Computed values

Formula & Space group & Functional & Volume of the conventional unit cell [Å³] & Number of formula units Z \\
\hline
monoclinic Hf$_3$Zr$_2$TiN$_6$ & C2/m & PET-OMAD-S (machine-learned potential) & 269.5 & 2 \\